First-principles data

| Compound | Symmetry | Theory | Result |
|---|---|---|---|
| hexagonal TiNb4Te2S6 | P63/mmc | r2SCAN | cell volume V 511.7 Å³; number of atoms in the cell 26 |
| In3GaBi4 | R-3m | MACE-MPA-0 (machine-learned potential) | cell volume V (hexagonal axes) 721.9 Å³; number of formula units Z 3; volume per atom 30.08 Å³ |
| orthorhombic LaRhS3 | Pnma | r2SCAN | cell volume V (Z = 4) 391.8 Å³ |
| rhombohedral CdSbP | R3m | AM05 | cell volume V (hexagonal axes) 204.8 Å³; number of atoms in the cell 9; volume per atom 22.75 Å³ |